DFT results

r2SCAN and r2SCAN+rVV10 gives SrIn2P2 (space group R-3m) a high-frequency dielectric constant of 10.1, an ε_ion of 5.91, an optical index n of 3.17, a birefringence magnitude of 0.153, a sub-bandgap reflectance of 0.271 and an electronic polarizability α_e of 23.4 Å³ per formula unit.